Computed values

Task: estimate the r2SCAN result for KBe₄P₃ (No. 123).
Answer: mean surface energy of the equilibrium shape 0.48 J/m², flatness of the equilibrium shape 1.55, elongation of the equilibrium shape 1, sphericity of the equilibrium shape 0.86 and formation energy of a 5 nm particle -0.408 eV per atom

Q: What does r2SCAN give for Sc₄GeS₂ (No. 63)?
A: The mean surface energy of the equilibrium shape is 1.02 J/m², the share of the equilibrium shape on its main form of face is 48 %, the flatness of the equilibrium shape is 1.034, the elongation of the equilibrium shape is 1.1, the sphericity of the equilibrium shape is 0.91 and the formation energy of a 5 nm particle is -1.373 eV per atom.

Task: estimate the r2SCAN result for Cd6HfO8 (Fm-3m).
Answer: mean surface energy of the equilibrium shape 0.84 J/m², flatness of the equilibrium shape 1, elongation of the equilibrium shape 1 and formation energy of a 5 nm particle -1.594 eV per atom

Task: estimate the r2SCAN result for Ba₈Ru₇O₂₄ (No. 164).
Answer: mean surface energy of the equilibrium shape 0.68 J/m², elongation of the equilibrium shape 1, sphericity of the equilibrium shape 0.85 and formation energy of a 5 nm particle -1.981 eV per atom